DFT results

Compound & Space group & Functional & Density of states at the Fermi level [per eV per atom] \\
\hline
trigonal Y₃PtAg₂ & P3̄m1, no. 164 & DFT-r2SCAN & 0.49 \\
tetragonal BaTl₂Sb & P4mm, no. 99 & r2SCAN+rVV10 & 0.25 \\
La2PdPtSn4 & Amm2 & DFT-r2SCAN & 0.42 \\
Mg2Pd3Sn & Cmmm & DFT-r2SCAN & 0.34 \\
monoclinic Ba₈RhPd₂Ag & P2/m, no. 10 & DFT-r2SCAN & 0.33 \\
tetragonal Sc₂WSi₂ & P4/mbm, no. 127 & DFT-r2SCAN & 0.49 \\
LaCuSn & F-43m & DFT-r2SCAN & 0.065 \\
tetragonal Ti₃Ir₂Ga & P4/mmm, no. 123 & DFT-r2SCAN & 0.62 \\
monoclinic FeAlSb₆ & C2/m, no. 12 & r2SCAN+rVV10 & 0.33 \\
orthorhombic Ca₄Ag₃In & Pmm2, no. 25 & DFT-r2SCAN & 0.66 \\
beta-CoSn₃ & - & DFT-r2SCAN & 0.31 \\
monoclinic Pd₂Ag & C2/m, no. 12 & DFT-r2SCAN & 0.95 \\
orthorhombic Y₆RhAu₅ & Immm, no. 71 & DFT-r2SCAN & 0.61 \\
Pt5SiSb & P4/mmm & DFT-r2SCAN & 0.43 \\
monoclinic NaAmBO₃ & C2/m, no. 12 & DFT-r2SCAN & 0.064 \\
V6MoCr3 & P21/m & DFT-r2SCAN & 0.96 \\
MnFe2Se4 & C2/m & DFT-r2SCAN & 0.11 \\
trigonal La₂YSe₃ & P3̄m1, no. 164 & r2SCAN+rVV10 & 0.57 \\
orthorhombic La₂PtGa₅ & Cmcm, no. 63 & DFT-r2SCAN & 0.31 \\
tetragonal Ba₇Sb₃O₂ & I4/mmm, no. 139 & r2SCAN+rVV10 & 0.40 \\
tetragonal Ti₅IrZn₂ & I4/mmm, no. 139 & DFT-r2SCAN & 0.62 \\
tetragonal Zr₃Co₂Rh & P4/mmm, no. 123 & DFT-r2SCAN & 0.62 \\
cubic MgHfFe₄ & F4̄3m, no. 216 & DFT-r2SCAN & 1.23 \\
orthorhombic Ca₃YS₄ & Pmmm, no. 47 & DFT-r2SCAN & 0.25 \\
ThBeSn & P63/mmc & DFT-r2SCAN & 0.19 \\
tetragonal Ni₁₂Al₃Si & P4/mmm, no. 123 & DFT-r2SCAN & 0.60 \\
tetragonal ScTa₄C₄ & I4/m, no. 87 & DFT-r2SCAN & 0.18 \\
tetragonal Cu₅InGe & P4/mmm, no. 123 & DFT-r2SCAN & 0.31 \\
Ba2Ag5In4 & Fmmm & DFT-r2SCAN & 0.42 \\
cubic MnNiPdAl & F4̄3m, no. 216 & DFT-r2SCAN & 0.54 \\
rhombohedral Ti₂Co₃Zn₂ & R3̄m, no. 166 & DFT-r2SCAN & 0.56 \\
monoclinic SrNi₃Ge₂ & C2/m, no. 12 & DFT-r2SCAN & 0.68 \\